First-principles data

Pt9Fe2Cr [P4/mmm] / DFT (r2SCAN) / calculated electronic band gap 0.00 eV
Sb (0001)–rutile-structured TiO2 (100) interface / r2SCAN+rVV10 / film–substrate separation 2.89 Å
Ni8Mn3Sc [P3m1] / DFT (r2SCAN) / magnetic moment 1.33 Bohr magnetons per atom
Zn6Eu11Sb12 [C2/m], (001) facet / r2SCAN+rVV10 / vacuum work function 3.91 eV